r2SCAN + SOC run on tetragonal KMgSb (P4/nmm, #129), p-type conduction finished: 300 K Seebeck coefficient when doped to 1e+18 carriers per cubic centimeter = 499 μV K⁻¹, 300 K Seebeck coefficient when doped to 1e+19 carriers per cubic centimeter = 301 μV K⁻¹, 300 K Seebeck coefficient when doped to 1e+20 carriers per cubic centimeter = 118 μV K⁻¹, 300 K Seebeck coefficient when doped to 1e+21 carriers per cubic centimeter = 39 μV K⁻¹
r²SCAN run on tetragonal Cu2InSnS4 (I-42m, #121) finished: computed electronic band gap = 0.00 eV
r²SCAN run on monoclinic Mg8RhZn2 (C2/m, #12) finished: plasma energy = 5.55 eV, √⟨v_F²⟩ = 8.13 ×10⁵ m/s, figure of merit ρ0λ = 13.7 ×10⁻¹⁶ Ω m², lowest free-carrier plasma energy = 5.02 eV, maximum plasma frequency = 5.90 eV, resistivity scaling figure of merit ρλ for the best axis = 12.3 ×10⁻¹⁶ Ω m²
r2SCAN+U run on triclinic Fe7(HPO4)4(PO4)2 (P-1, #2) finished: shortest H–O distance = 1.00 Å, shortest P–O distance = 1.49 Å, shortest Fe–O distance = 1.99 Å
r2SCAN+rVV10 run on cubic SiC2N4(110)/cubic ZnSe(110) stack finished: W_sep = 0.787 J m-2, shortest interfacial contact distance = 2.00 Å, dipole-induced potential shift at the interface = 0.280 eV
r²SCAN run on triclinic La3IrAg (P-1, #2) finished: 5d orbital population per La atom (occupied states) = 2.2, barycentre of the filled part of the La 5d band referenced to the Fermi energy = -1.84 eV, 4f orbital population per La atom (occupied states) = 0.2, barycentre of the filled part of the La 4f band referenced to the Fermi energy = -1.97 eV, 5d orbital population per Ir atom (occupied states) = 7.9, barycentre of the filled part of the Ir 5d band referenced to the Fermi energy = -2.88 eV
r2SCAN+U run on TiTaO4 (I41md) finished: rms vibrational amplitude of titanium in the c direction at 298 K = 0.061 Å, rms displacement of Ti perpendicular to c at 298 K = 0.067 Å, rms vibrational amplitude of tantalum in the c direction at 298 K = 0.060 Å, rms displacement of Ta perpendicular to c at 298 K = 0.064 Å, rms vibrational amplitude of oxygen in the c direction at 298 K = 0.069 Å, rms displacement of O perpendicular to c at 298 K = 0.076 Å
HSE06 run on cubic In7AlP8 (F-43m, #216), Mg substitutional on In, 24g (0.0, 0.25, 0.25) finished: acceptor ionization energy (0/-1) = 0.06 eV, charge-state transition level (0/-1) under the CBM = 1.64 eV